Simulation summary

Compound; Symmetry; System; Theory; Remark; Result
TlGaSe2; Cc; -; r²SCAN+rVV10; -; "energy release (−ΔE) on reactive uptake of O2 4.55 eV per molecule; O2 mass uptake (step 1) 5.6 %"
HfNF; P21/m; species: O2, start: crystal; r²SCAN; the crystal is unstable; energy release (−ΔE) on reactive uptake of O2 7.86 eV per molecule